Simulation summary

Formula; Space group; System; Theory; Theoretical minimum vertical band gap [eV]
BaAlSnH; -; slab model of the (11-20) surface, ca. 11 Å thick, in the ordered crystal's own setting, outermost H sites occupied by I; HSE06 hybrid DFT; 0.908
Cu2ZnGeTe3S; No. 8; +1.2% axial strain in the [010] direction; HSE06 hybrid DFT; 0.632